According to r2SCAN+U with the gap of HSE06, with independent particles, CuCoO₂ delafossite (gap: HSE06) has an absorber thickness for OD = 3 at λ = 193 nm of 64 nm, a Re(ñ) of the film at 193 nm of 1.71 and an optical constant k of the film at 193 nm of 1.69. According to PBEsol, with independent particles, tetragonal CaRe₄B₄ [P4₂/n] (gap: HSE06) has an absorber thickness for OD = 3 at λ = 193 nm of 50 nm, a Re(ñ) of the film at 193 nm of 1.93 and an optical constant k of the film at 193 nm of 2.11.